crystal & space group & functional & formation enthalpy [eV/atom] \\
\hline
orthorhombic PbCo$_2$Zr$_2$ & #65 & r²SCAN & -0.26 \\